| Compound | Space group | Case | Theory | Remark | Adsorption energy ΔE_ads of H2O dissociated into neighboring fragments, calculated with r2SCAN [eV] |
|---|---|---|---|---|---|
| hafnium copper germanide HfCuGe | Pnma | (210) slab | r2SCAN | on (210), O next to Hf, H to Cu and Hf | -2.34 |